Calculated properties

With r²SCAN+U, we obtain for Cu₂FeAsO₆ (space group P1) a hydrostatic pressure coefficient of the energy gap of -7.8 meV/GPa, a calculated volume deformation potential of the band gap aV of 1.34 eV, a calculated derivative of the smallest direct gap with respect to ln V of 1.05 eV, a d ln μ/d ln V of the magnetic moment μ of 0.05 and a K of 171 GPa. Calculations on C₈H₁₁N₄NaO₈ (space group P1̄) with r²SCAN+rVV10 yield a hydrostatic pressure coefficient of the energy gap of 51.2 meV/GPa, a calculated volume deformation potential of the band gap aV of -1.16 eV, a calculated derivative of the smallest direct gap with respect to ln V of -1.28 eV and a K of 22.7 GPa. With r²SCAN+rVV10, we obtain for C₈H₁₄N₄O (space group P1̄) a hydrostatic pressure coefficient of the energy gap of -11.6 meV/GPa, a calculated volume deformation potential of the band gap aV of 0.13 eV, a calculated derivative of the smallest direct gap with respect to ln V of 0.50 eV and a K of 11.2 GPa. Calculations on ZrGeTe₄ (space group Cmc2₁) with r²SCAN+rVV10 yield a hydrostatic pressure coefficient of the energy gap of -83.6 meV/GPa, a calculated volume deformation potential of the band gap aV of 2.14 eV, a calculated derivative of the smallest direct gap with respect to ln V of 2.66 eV and a K of 25.6 GPa. Calculations on K₂ZnSiO₄ (space group Pca2₁) with r²SCAN yield a hydrostatic pressure coefficient of the energy gap of 65.0 meV/GPa, a calculated volume deformation potential of the band gap aV of -4.49 eV, a calculated derivative of the smallest direct gap with respect to ln V of -5.11 eV and a K of 69.0 GPa. Calculations on NH₄Sn(SO₄)F (space group P2₁/c) with r²SCAN+rVV10 yield a hydrostatic pressure coefficient of the energy gap of -71.5 meV/GPa, a calculated volume deformation potential of the band gap aV of 1.71 eV, a calculated derivative of the smallest direct gap with respect to ln V of 1.36 eV and a K of 24.0 GPa. With r²SCAN+U, we obtain for YMnF₅ (space group C2/c) a hydrostatic pressure coefficient of the energy gap of -36.9 meV/GPa, a calculated volume deformation potential of the band gap aV of 3.21 eV, a calculated derivative of the smallest direct gap with respect to ln V of 3.11 eV, a d ln μ/d ln V of the magnetic moment μ of 0.03 and a K of 87.0 GPa. Calculations on K₂Tl₂PtO₆ (space group C2/m) with r²SCAN yield a hydrostatic pressure coefficient of the energy gap of 31.1 meV/GPa, a calculated volume deformation potential of the band gap aV of -2.03 eV, a calculated derivative of the smallest direct gap with respect to ln V of -2.15 eV and a K of 65.4 GPa.